DFT results

When MgZn2S3 (space group Imm2) (at 600 K) is calculated with r2SCAN, the κ_lat (a axis) is 8.3 W m-1 K-1, the κL along b is 7.2 W m-1 K-1 and the κL,c is 7.3 W m-1 K-1.

When TaMoN (space group P4/nmm, No. 129) (temperature: 600 K) is calculated with r2SCAN (remark: metallic, and in good metals electrons carry most of the heat; by PBEsol + spin-orbit coupling, their part is 63 W/(m K) at 300 K; the lattice part leaves out scattering by electrons, so may be too high), the phonon thermal conductivity is 19 W m-1 K-1, the κL (isotopically pure) is 22 W m-1 K-1, the lattice thermal conductivity of a polycrystal with 100 nm grains is 13 W m-1 K-1, the lattice contribution to the thermal diffusivity is 6.1 mm²/s, the CV is 3.17 MJ/(m³ K) and the anharmonic phonon linewidth as a percentage of phonon frequency (weighted by heat capacity) is 0.66.